Formula & Space group & Method & Result \\
\hline
NiSb2F8 & C2/c & HSE06 & high-frequency relative permittivity 2.29; refractive index 1.51; birefringence Δn 0.022; reflectivity below the band gap 0.042; clamped-ion polarisability 13.6 Å³ per formula unit \\
CaCuO2 & P4/mmm & LDA & average DOS within approximately ±0.2 eV of the Fermi level 0.170 states/eV per atom; Fermi-surface average of v_F 6.810 10⁵ m/s \\
Ba2ZnHfS5 & Cmc21 & r2SCAN+rVV10 & specific heat capacity at constant volume c_V (T = 298 K) 0.307 J/g·K \\
Rh₆Sr₂P₅ & No. 139 & r²SCAN & 4d orbital population per Rh atom (occupied states) 8.2; occupied Rh 4d band center relative to the Fermi level -3.64 eV; 3p orbital population per P atom (occupied states) 3.7; occupied P 3p band center relative to the Fermi level -4.85 eV \\